PdAsS (Pbcn, no. 60)
functional: r2SCAN+rVV10
heat of formation: -0.4 eV atom⁻¹

A15 Nb3In
functional: SevenNet-l3i5 (machine-learned potential)
heat of formation: 0.0 eV atom⁻¹

BaCa4Mg2 (Cmmm, no. 65)
functional: r²SCAN
worst-axis resistivity scaling figure of merit ρ0 × λ: 20.1 ×10⁻¹⁶ Ω m²
degree of spin polarization of the current: 15 %

Mg4AuZn (I422)
functional: r²SCAN
unscreened Drude ħω_p: 6.73 eV
lowest plasmon frequency: 10.34 eV
localised surface plasmon Q factor (−ε1/ε2) for 633 nm light: 2.0
solar absorptance at zero transmittance: 16 %
T_vis of a 10 nm film: 26 %
spectral width of the hyperbolic regime: 0.00 eV

YZr2Rh (P4mm, no. 99)
functional: r²SCAN
Vzz at the Y nucleus: -1.97 ×10²¹ V/m²
Y-site field-gradient asymmetry parameter: 0.00
Vzz at the Rh nucleus: -1.63 ×10²¹ V/m²
Rh-site field-gradient asymmetry parameter: 0.00

Ti2RuB2 (P4/mbm)
functional: r²SCAN
remark: metallic, and in good metals electrons carry most of the heat
Pugh's ductility index (B/G): 1.27
longitudinal acoustic velocity: 8.81 km/s
transverse acoustic velocity: 5.46 km/s
Debye sound velocity vD: 6.02 km/s
T_Debye: 809 K
minimum lattice thermal conductivity: 2.2 W m-1 K-1

Sc2Ni9Sn (P4/mmm, no. 123)
functional: r²SCAN
elastic constant C11: 247 GPa
elastic constant C12: 127 GPa
elastic constant C13: 135 GPa
elastic constant C33: 237 GPa
elastic constant C44: 106 GPa
elastic constant C66: 102 GPa

Ti4C2GeZn (P-6m2, no. 187)
functional: SevenNet-l3i5 (machine-learned potential)
bulk modulus B0: 133 GPa

La8O8Te3Se (P4/mmm, no. 123)
functional: HSE06
computed energy band gap: 2.7 eV

Ni2FeRhO6 (R3, no. 146), temp. 600 K
functional: r2SCAN+U
median MFP of heat-carrying phonons: 22 nm
median group velocity of heat-carrying phonons: 3.6 km/s
τ_median of heat-conducting phonons: 4.7 ps

NbTi5C6 (P-3m1)
functional: PBEsol
electronic DOS in a window of about ±0.4 eV centered on the Fermi energy: 0.221 states/eV per atom
isotropic shear modulus μ (Hill approximation): 193.2 GPa
aggregate Young's modulus Y (VRH): 469.8 GPa
C11: 533.1 GPa
C12: 140.1 GPa
C13: 158.1 GPa

Cd3SnS3Te (Amm2, no. 38)
functional: PET-OMAD-S (machine-learned potential)
volume per atom: 23 Å³/atom

PdAs2O6 (P-31m)
functional: r²SCAN
modulus of rigidity (G): 86 GPa
Young's modulus: 220 GPa

Mg2ZnAl2 (C2/c)
functional: r²SCAN
unscreened Drude ħω_p: 5.46 eV
unscreened plasma energy (minimum over polarisation directions): 4.56 eV
lowest plasmon frequency: 12.79 eV
localised surface plasmon Q factor (−ε1/ε2) for 633 nm light: 0.83
solar absorptance at zero transmittance: 21 %
T_vis of a 10 nm film: 12 %

Zr2Ti3Ge4 (P21/c, no. 14)
functional: r²SCAN
volume per atom: 17 Å³/atom

Cu2HgGeTe2S2 (Fmm2, no. 42)
functional: r²SCAN
elastic constant C44: 30.3 GPa
elastic constant C66: 14.7 GPa

ScNb3Se6 (P63/mcm, no. 193)
functional: r²SCAN
heat of formation: -1.3 eV atom⁻¹

AuIn3As2Te2 (P-4m2, no. 115), shear strain of +4.5% between the [110] and [001] directions
functional: r²SCAN
lowest zone-center optical phonon frequency (negative if imaginary): 15.91 cm⁻¹

PuIn2 (Cmmm, no. 65)
functional: r²SCAN
remark: not the ground state; doubtful: it relaxed to a cell whose proportions differ from the given one's by over 8%
volume per atom: 26 Å³/atom

sillenite Bi12SiO20
functional: r²SCAN
remark: signs depend on the cell's orientation
piezoelectric coefficient d14: 59.6 pC/N
measured: piezoelectric coefficient d14 = 40 pC/N (cubic, single crystal)

Ge2Bi5 (P2/m)
functional: r2SCAN+rVV10
heat of formation: 0.1 eV atom⁻¹

InGeSe (R-3m, no. 166)
functional: HSE06
computed smallest direct gap: 0.78 eV

CuGaTeSe (Cc)
functional: r2SCAN+rVV10 and r2SCAN
elastic constant C46: -0.8 GPa

Sm6Ge3Se14 (P3)
functional: r2SCAN+rVV10
bulk modulus B0: 63 GPa

As2Se3 (C2/m, no. 12), +1.5% strain applied along the [100] axis
functional: rVV10
remark: without LO-TO splitting
highest phonon wavenumber at q = 0 (without LO–TO splitting): 227 cm⁻¹

NiAu (P4/nmm, no. 129), at 2 gigapascals
functional: PBEsol
lowest zone-center optical phonon frequency (negative if imaginary): 80.22 cm⁻¹

Rh4Pd5Ge4 (I4/m, no. 87)
functional: r²SCAN
Vzz at the Rh nucleus: 2.02 ×10²¹ V/m²
Rh-site field-gradient asymmetry parameter: 0.22
Vzz at the Ge nucleus: 7.76 ×10²¹ V/m²
Ge-site field-gradient asymmetry parameter: 0.32
Ge quadrupolar coupling magnitude: 36.8 MHz
highest pure quadrupole resonance frequency of germanium: 6.07 MHz

ordered In0.2Ga0.2Al0.6As (Imm2, no. 44)
functional: SevenNet-0 (machine-learned potential)
volume per atom: 25 Å³/atom

Na2ZnBe2O4 (Cm, no. 8)
functional: HSE06
computed smallest direct gap: 3.19 eV

sarcopside-type Ni3(PO4)2 (101), top layer 2 O, then P, from the bulk band edges
functional: r2SCAN+U
surface electron affinity (EA): 4.5 eV

Te67Ge26Si7 glass
functional: r2SCAN+rVV10
remark: a learned potential made the glass
mass density ρm: 5.15 g cm⁻³

MgAg2C2O6 (P-3)
functional: HSE06+BSE
Eb (lowest direct exciton): 1.175 eV
lowest dipole-allowed exciton energy: 3.146 eV
refractive index at λ = 589 nm from the Bethe–Salpeter equation: 1.830